Simulation summary

Calculations on orthorhombic Ir2Rh3V3 [Immm] with r²SCAN yield a magnetization of 0.19 T and a spin polarization at EF of 11 %.

With r²SCAN, we obtain for Y3GeC [Cmcm] a magnetization of 0.13 T and a spin polarization at EF of 49 %.